Computed values

DFT-r2SCAN gives Os2HfSn [Fm-3m] a cell volume (16 atoms) of 267.0 Å³.

rigid-ion Morse (force field) gives Ge3SiO8 [P2/m] a cell volume V of 109.6 Å³ and a number of atoms in the cell of 12.

DFT-r2SCAN predicts that KTl3Cr2V2Cl10F2 [P1] has a unit cell volume (40 atoms) of 985.2 Å³.

r2SCAN+U predicts that K2MnF6 [P63mc] has a volume of the conventional unit cell of 257.9 Å³ and a number of formula units Z of 2.

DFT-r2SCAN predicts that Ag3AsCl6 [C2/m] has a volume of the conventional unit cell of 1008 Å³ and a number of atoms in the cell of 40.

DFT-PBEsol gives GaSb (gallium(III) antimonide) a unit cell volume of 228.4 Å³ and a number of atoms in the cell of 8.

PBE+D3(BJ) predicts that InGaSe2 [R3m] has a cell volume V (hexagonal axes) of 320.5 Å³, a number of formula units Z of 3 and a volume per atom of 26.71 Å³.

DFT-r2SCAN gives Sc2SbTe [P6_3/mmc] a unit cell volume of 204.5 Å³, a number of formula units Z of 2 and a volume per atom of 25.56 Å³.